Compound & Space group & Method & E$_{hull}$ [meV per atom] & E$_{coh}$ [eV per atom] & Density of states at the Fermi energy [per eV per atom] & Band-structure Sommerfeld coefficient γ$_{band}$ [mJ/(mol K²)] & Volumetric mass density [g cm⁻³] \\
\hline
CaLa2Cu2 & P4/mbm & DFT-r2SCAN & 49 & 3.63 & 1.00 & 11.85 & 5.43 \\